Simulation summary

| formula | space group | theory | density of states at the Fermi level [per eV per atom] |
|---|---|---|---|
| La8FeIn2 | No. 12 | DFT (r2SCAN) | 0.88 |
| Mg5Ag2In2 | No. 64 | DFT (r2SCAN) | 0.37 |
| SrAg6P2 | No. 123 | DFT (r2SCAN) | 0.32 |
| Sr6Sb2PS | P21/c | r²SCAN+rVV10 | 0.23 |
| Ba3Ga2Si3 | Cmcm | DFT (r2SCAN) | 0.27 |
| Ca6ZnIn | No. 139 | DFT (r2SCAN) | 0.65 |
| YHfIn6 | No. 123 | DFT (r2SCAN) | 0.31 |
| CoSbTe | No. 31 | DFT (r2SCAN) | 0.22 |
| Zr4CoNiP2 | No. 6 | DFT (r2SCAN) | 0.59 |
| IrCuGaAl | No. 67 | DFT (r2SCAN) | 0.087 |
| Zr5Co4Ru | No. 123 | DFT (r2SCAN) | 0.53 |
| PbTe3 | No. 229 | r²SCAN+rVV10 | 0.36 |
| BaAu4Si2 | No. 65 | DFT (r2SCAN) | 0.38 |
| Sr3Cu3Zn2 | No. 63 | DFT (r2SCAN) | 0.56 |
| Mn5Fe5Si6 | No. 38 | DFT (r2SCAN) | 0.49 |
| Na3PdO4 | No. 13 | DFT (r2SCAN) | 0.53 |
| Sr2SnSb4 | No. 115 | r²SCAN+rVV10 | 0.22 |
| Sc2HfGa9 | No. 123 | DFT (r2SCAN) | 0.36 |
| Cu2MnAlTe4 | No. 121 | r²SCAN+rVV10 | 0.36 |
| VPdB | No. 63 | DFT (r2SCAN) | 0.66 |
| Ba2MgPt4Sn3 | No. 115 | DFT (r2SCAN) | 0.58 |
| MnRu3Ga2 | No. 65 | DFT (r2SCAN) | 0.46 |
| SiB6 | No. 166 | DFT (r2SCAN) | 0.22 |
| AlCr4Se8 | No. 216 | DFT (r2SCAN) | 0.68 |
| Y3Rh4Sn | No. 166 | DFT (r2SCAN) | 0.72 |
| MnNiPd3 | No. 63 | DFT (r2SCAN) | 0.58 |
| La3IrAu | Pnma | DFT (r2SCAN) | 0.97 |
| Nb2RuB2 | Immm | DFT (r2SCAN) | 0.49 |
| NiGeAs | No. 31 | DFT (r2SCAN) | 0.18 |
| CaY2Cu6 | No. 191 | DFT (r2SCAN) | 0.55 |
| CrRu5Ir6 | Cmmm | DFT (r2SCAN) | 0.89 |
| CaMg2Ga | Cmcm | DFT (r2SCAN) | 0.48 |